Task: estimate the HSE06+D3 result for tetragonal indium monoselenide [No. 139].
Answer: magnetic moment 0.00 μB per formula unit

Q: What does DFT-r2SCAN give for MnGa2 [P4/mmm] (remark: other calculations of this phase find no net moment)?
A: The magnetic moment per formula unit is 2.09 μB.

Task: estimate the DFT-r2SCAN result for monoclinic MgHfNb7C6As4 [No. 6].
Answer: net moment 0.00 μB/formula unit

Task: estimate the r2SCAN+rVV10 result for Na2Zr4Au3 [I4/mmm].
Answer: net magnetic moment 0.00 μB per formula unit